Computed values

When Ba₃MoO₆ (space group C2/m, no. 12) ((001) biaxial strain, ε = +1.5%) is calculated with r2SCAN+D3(BJ)-ATM, the average electronic part of the relative permittivity is 4.453 and the polarization-averaged long-wavelength refractive index is 2.110.
When Li₂SnN₂ (space group P3̄m1, no. 164) is calculated with PBEsol+U, the average electronic part of the relative permittivity is 6.324, the polarization-averaged long-wavelength refractive index is 2.515 and the optical anisotropy Δn (ne − no) is -0.314.